compound	symmetry	functional	result
Sc$_2$AlN$_3$	Imm2	PET-OMat-S (machine-learned potential)	cell volume V (12 atoms) 158.9 Å³; volume per atom 13.24 Å³
ZrNi$_5$Ag$_2$	I4/mmm	EAM (force field)	cell volume (16 atoms) 221.4 Å³
Ni$_4$In$_5$	I4/mmm	DFT-r2SCAN	volume of the conventional unit cell (18 atoms) 299.2 Å³; volume per atom 16.62 Å³
C$_{10}$H$_{14}$B$_2$Cl$_4$MnN$_2$O$_4$	P$\bar{1}$	r2SCAN+rVV10	volume of the conventional unit cell 392.6 Å³; number of formula units Z 1
YHf$_3$N$_5$	Cm	DFT-r2SCAN	cell volume (Z = 2) 243.7 Å³
InGaAs2	P3m1	DFT-r2SCAN	unit-cell volume (4 atoms) 102.4 Å³; volume per atom 25.60 Å³
Sc$_3$Au$_2$Ag	P4/mmm	MACE-MPA-0 (machine-learned potential)	unit-cell volume (6 atoms) 120.2 Å³
Sm2Pd5Cu5	Cmmm	DFT-r2SCAN	cell volume V (24 atoms) 394.1 Å³
Pt$_8$Cu$_5$Al$_2$	I$\bar{4}$	DFT-r2SCAN	conventional cell volume 416.7 Å³; number of atoms in the cell 30
RbSbB$_2$O$_6$	Pmn2$_1$	DFT-r2SCAN	unit cell volume 267.0 Å³; number of formula units Z 2
Mg$_2$Zn$_3$S$_5$	I$\bar{4}$m2	DFT-PBEsol	unit-cell volume 410.1 Å³; number of formula units Z 2; volume per atom 20.50 Å³
Ga$_2$TiBr$_6$	P6$_3$mc	r2SCAN+D4	volume of the unit cell 549.0 Å³; number of atoms in the cell 18
NbVO4	P-421m	r2SCAN+U	volume of the unit cell 133.0 Å³; number of atoms in the cell 12
Sc$_3$AlN$_4$	R$\bar{3}$m	DFT-PBEsol	unit-cell volume (hexagonal axes) 250.5 Å³; number of formula units Z 3
K$_3$LiIrO$_4$	C2/m	DFT-r2SCAN	unit-cell volume 629.3 Å³; number of atoms in the cell 36; volume per atom 17.48 Å³
HgMg$_2$SeTe$_2$	P3m1	DFT-PBEsol	cell volume (Z = 1) 187.7 Å³
CdSnZn$_2$Te$_4$	C2/m	PET-OMat-S (machine-learned potential)	volume of the conventional unit cell (Z = 2) 434.2 Å³
RbBa$_2$Os$_3$O$_{12}$	R$\bar{3}$m	DFT-r2SCAN	unit cell volume (hexagonal axes, 54 atoms) 776.5 Å³
Ba$_3$AsClBr$_2$	P4/mmm	DFT (LDA)	unit cell volume 261.1 Å³; number of formula units Z 1
Cu$_2$VO$_5$	P2$_1$/c	r2SCAN+U	cell volume V 409.0 Å³; number of atoms in the cell 32
YSbI$_6$	R3	PET-OMat-S+D3(BJ) (machine-learned potential)	unit cell volume (hexagonal axes, 24 atoms) 986.0 Å³
SrPdO$_3$	Cmcm	DFT-r2SCAN	conventional cell volume (20 atoms) 245.2 Å³
rhombohedral germanium selenide	-	MACE-MPA-0 (machine-learned potential)	volume of the conventional unit cell (hexagonal axes, Z = 3) 141.0 Å³
C4H6N6Se3	C2/c	HSE06+D3	unit cell volume (Z = 4) 980.9 Å³